First-principles data

formula, symmetry, case, method, result
UTi2, Fd-3m, -, GGA-PBEsol, density 10.43 g cm⁻³; nearest-neighbor distance averaged over all atoms 2.811 Å; a 7.519 Å; avg. NN distance at the Ti site (6 neighbors) 2.659 Å
InYCO, "P6₃mc, no. 186", -, r²SCAN, density 6.136 g cm⁻³; nearest-neighbor distance averaged over all atoms 2.224 Å; a 3.603 Å; c-axis lattice parameter 11.15 Å; average distance from the In site to the atoms in its nearest-neighbour shell 2.159 Å
Mg₂La₆P₃S₄, "R3̄m, no. 166", -, r²SCAN+rVV10, density 4.98 g cm⁻³; energy relative to competing phases 27 meV/atom; E_coh 5.42 eV per atom; electronic density of states at the Fermi level N(EF) 0.38 per eV per atom
InZnAs₂ (indium zinc arsenide), "P2/m, no. 10", -, r²SCAN, density 6.324 g cm⁻³; nearest-neighbor distance averaged over all atoms 2.595 Å; a 4.408 Å; b-axis lattice constant 3.812 Å; c-axis lattice parameter 5.413 Å; conventional unit-cell parameter β 107.7 °
Y₂PtO₅ (yttrium platinum oxide), "Pnma, no. 62", -, r²SCAN, density 6.88 g cm⁻³; energy relative to competing phases 226 meV/atom; E_coh 6.04 eV per atom
Ge4Se9, Pca21, -, r²SCAN+D4, density 4.31 g cm⁻³; energy relative to competing phases 4 meV/atom
Hf-Ni-Ga compound Hf₂NiGa₃, "Cm, no. 8", -, r²SCAN, density 10.73 g cm⁻³; energy relative to competing phases 27 meV/atom; E_coh 4.88 eV per atom; electronic density of states at the Fermi level N(EF) 0.40 per eV per atom
BaZn4O5, I4/mcm, -, r²SCAN, density 5.18 g cm⁻³; energy relative to competing phases 163 meV/atom; E_coh 3.94 eV per atom
Au₆BBi₂, "Fm3̄m, no. 225", -, r²SCAN, density 15.57 g cm⁻³; nearest-neighbor distance averaged over all atoms 2.459 Å; a 8.824 Å; average distance from the Au site to the atoms in its nearest-neighbour shell 2.270 Å
W-Pb compound W₃Pb, "Pmmn, no. 59", -, r²SCAN, density 16.02 g cm⁻³; energy relative to competing phases 50 meV/atom; E_coh 6.63 eV per atom; electronic density of states at the Fermi level N(EF) 0.42 per eV per atom
YGaH, Cmcm, -, vdW-DF-cx, density 5.74 g cm⁻³; energy relative to competing phases 13 meV/atom; electronic density of states at the Fermi level N(EF) 0.35 per eV per atom
LiPrSb (lithium praseodymium antimonide), "P4/nmm, no. 129", -, r²SCAN, density 5.87 g cm⁻³; energy relative to competing phases -35 meV/atom; electronic density of states at the Fermi level N(EF) 0.48 per eV per atom
Gd4Mo4O11, Pbam, -, r²SCAN, density 8.02 g cm⁻³; energy relative to competing phases -43 meV/atom; E_coh 6.57 eV per atom
Ba₃V₂S₈ (barium vanadium sulfide), "R3̄m, no. 166", -, r²SCAN+rVV10, density 3.81 g cm⁻³; energy relative to competing phases -19 meV/atom; E_coh 4.87 eV per atom
NaCaCuCl₄ (sodium calcium copper chloride), "Pnma, no. 62", -, r²SCAN, density 2.63 g cm⁻³; E_coh 3.68 eV per atom
Li-Al compound Li₂Al, "Immm, no. 71", -, r²SCAN, density 1.428 g cm⁻³; nearest-neighbor distance averaged over all atoms 2.734 Å; a 3.003 Å; b-axis lattice constant 3.116 Å; c-axis lattice parameter 10.16 Å; average distance from the Li site to the atoms in its nearest-neighbour shell 2.875 Å
LaTiN2, P4/nmm, -, r²SCAN, density 6.21 g cm⁻³; energy relative to competing phases 56 meV/atom; E_coh 6.23 eV per atom; electronic density of states at the Fermi level N(EF) 0.33 per eV per atom
Sc2Hf4Ta2C7O, R-3m, no spin, r²SCAN, density 11.00 g cm⁻³; E_coh 7.89 eV per atom; electronic density of states at the Fermi level N(EF) 0.172 per eV per atom
LiBa2InTe3, P3m1, -, r²SCAN+rVV10, density 4.82 g cm⁻³; energy relative to competing phases 97 meV/atom; E_coh 3.74 eV per atom
NiInGe (nickel indium germanide), "P2₁/m, no. 11", -, r²SCAN, density 7.73 g cm⁻³; energy relative to competing phases 89 meV/atom; E_coh 3.74 eV per atom; electronic density of states at the Fermi level N(EF) 0.40 per eV per atom
Ba-Mg-Ag compound Ba₆MgAg, "I4/mmm, no. 139", -, r²SCAN, density 3.79 g cm⁻³
ZnAl2GeAs4, P-42m, -, r²SCAN, density 4.49 g cm⁻³; energy relative to competing phases 24 meV/atom; E_coh 3.41 eV per atom
Sb8S3, P21/m, -, rev-vdW-DF2, density 5.72 g cm⁻³; electronic density of states at the Fermi level N(EF) 0.10 per eV per atom
AlGeSbO₆, "P4₂nm, no. 102", -, r²SCAN+rVV10, density 5.97 g cm⁻³; energy relative to competing phases -11 meV/atom; E_coh 5.31 eV per atom